Task: estimate the DFT-r2SCAN result for Bi3W2SbO12 (P1, no. 1).
Answer: maximum Pockels coefficient r_max 20.3 pm/V, maximum n³r 274 pm/V and largest electro-optic n³r normalised to the permittivity along the field 5.34 pm/V

Task: estimate the DFT-PBEsol result for LaTi2Si2C (P4/mmm, no. 123) (remark: without LO-TO splitting).
Answer: highest optical phonon frequency at Γ 609 cm^-1

Q: What does optB88-vdW give for Ti2MoSb(110) (P4/mmm, no. 123) (12.0 Å thick)?
A: The electron work function is 4.57 eV.

Measurements on CdSe (P63mc) find a hole mass of 0.45 m_e (hexagonal, in the basal plane, 298 K) and a hole mass of 1.1 m_e (hexagonal (C6v), single crystal, along c, A band).
Q: What does r²SCAN+rVV10 give for wurtzite CdSe?
A: The hole effective mass in the ab plane is 1.0 mₑ and the mh* (∥ c) is 1.3 mₑ.